Computed values

At the SevenNet-0 (machine-learned potential) level, triclinic PdPt<sub>3</sub>Si<sub>4</sub> (palladium platinum silicide) [P-1] (-4.5% uniaxial strain along [100]) shows a ΔE vs. the undeformed cell of 9.280 meV per atom and a uniaxial stress (tension positive) of -4.483 GPa.

At the PET-MAD-S 1.6 (machine-learned potential) level, C11b Cr2Al [I4/mmm] (-2% uniaxial strain along [100]) shows a ΔE vs. the undeformed cell of 3.712 meV per atom and a uniaxial stress (tension positive) of -4.763 GPa.

According to rVV10, rhombohedral TiNBr [R-3m] (-1% uniaxial strain along [11-20]) has a ΔE vs. the undeformed cell of 0.663 meV per atom and a uniaxial stress (tension positive) of -1.293 GPa.

At the LDA level, monoclinic Ag<sub>2</sub>CdGeTe<sub>2</sub>Se<sub>2</sub> [C2] (-0.75% biaxial strain in the (100) plane) shows a ΔE vs. the undeformed cell of 0.380 meV per atom and an average of the two in-plane principal stresses (tension taken as positive) of -0.293 GPa.

At the PET-MAD-S 1.6 (machine-learned potential) level, monoclinic Ca<sub>2</sub>GeS<sub>4</sub> [P2<sub>1</sub>/m] (-1.2% uniaxial strain along [001]) shows a ΔE vs. the undeformed cell of 0.746 meV per atom and a uniaxial stress (tension positive) of -0.870 GPa.

At the r2SCAN+D3(BJ) level, rhombohedral COTe [R3m] (+2% uniaxial strain along [11-20]) shows a ΔE vs. the undeformed cell of 0.266 meV per atom and a uniaxial stress (tension positive) of 0.153 GPa.

At the PET-OMat-S (machine-learned potential) level, tetragonal Zn-Y-Pd compound ZnY<sub>2</sub>Pd<sub>3</sub> [P4/mmm] (+2% biaxial strain in the (001) plane, other dimensions held) shows a ΔE vs. the undeformed cell of 9.098 meV per atom and an average of the two in-plane principal stresses (tension taken as positive) of 3.608 GPa.

According to PET-OMat-S (machine-learned potential), tetragonal LiZnCdGaSe<sub>4</sub> [I-4] (+2.25% biaxial strain in the (110) plane, other dimensions held) has a ΔE vs. the undeformed cell of 7.538 meV per atom and an average of the two in-plane principal stresses (tension taken as positive) of 2.016 GPa.

At the PBEsol level, trigonal Al<sub>2</sub>PAs [P3m1] (+1.5% uniaxial strain along [0001]) shows a ΔE vs. the undeformed cell of 2.136 meV per atom and a uniaxial stress (tension positive) of 2.127 GPa.

At the rev-vdW-DF2 level, monoclinic MgV<sub>2</sub>O<sub>2</sub>F<sub>8</sub> [C2/m] (+1% biaxial strain in the (001) plane) shows a ΔE vs. the undeformed cell of 0.335 meV per atom and an average of the two in-plane principal stresses (tension taken as positive) of 0.745 GPa.

At the MS2 level, zinc-blende CdTe [F-43m] (+1% uniaxial strain along [001]) shows a ΔE vs. the undeformed cell of 0.274 meV per atom and a uniaxial stress (tension positive) of 0.246 GPa.

According to vdW-DF-cx, trigonal Ge<sub>2</sub>As<sub>2</sub>Te<sub>5</sub> [P-3m1] (-0.75% uniaxial strain along [11-20]) has a ΔE vs. the undeformed cell of 0.354 meV per atom and a uniaxial stress (tension positive) of -0.558 GPa.

At the PBE0 level, rhombohedral Ga<sub>5</sub>PAsSb<sub>3</sub> [R3m] (+1.5% uniaxial strain along [11-20]) shows a ΔE vs. the undeformed cell of 1.997 meV per atom and a uniaxial stress (tension positive) of 1.598 GPa.

According to r2SCAN, pyrite-type PbO<sub>2</sub> (+3% uniaxial strain along [001]) has a ΔE vs. the undeformed cell of 4.856 meV per atom and a uniaxial stress (tension positive) of 4.212 GPa.

According to PBEsol, trigonal Al<sub>3</sub>PSb<sub>2</sub> [P3m1] (+1.6% uniaxial strain along [0001], other dimensions held) has a ΔE vs. the undeformed cell of 2.437 meV per atom and a uniaxial stress (tension positive) of 1.896 GPa.

At the r2SCAN level, rhombohedral In<sub>4</sub>Al<sub>3</sub>Sb<sub>2</sub>As<sub>5</sub> [R3m] (-2.4% biaxial strain in the (10-10) plane, other dimensions held) shows a ΔE vs. the undeformed cell of 14.85 meV per atom and an average of the two in-plane principal stresses (tension taken as positive) of -3.752 GPa.

At the WC level, SiC2N4 [Pn-3m] (+3% biaxial strain in the (001) plane) shows a ΔE vs. the undeformed cell of -1.343 meV per atom and an average of the two in-plane principal stresses (tension taken as positive) of -0.366 GPa.

At the PET-MAD-S 1.6 (machine-learned potential) level, trigonal LaCoPoO<sub>6</sub> [P312] (+3% biaxial strain in the (0001) plane) shows a ΔE vs. the undeformed cell of 19.82 meV per atom and an average of the two in-plane principal stresses (tension taken as positive) of 7.489 GPa.

At the rVV10 level, triclinic C<sub>6</sub>H<sub>4</sub>F<sub>8</sub>N<sub>2</sub>O<sub>6</sub> [P-1] (-1.5% uniaxial strain along [100], other dimensions held) shows a ΔE vs. the undeformed cell of 0.253 meV per atom and a uniaxial stress (tension positive) of -0.445 GPa.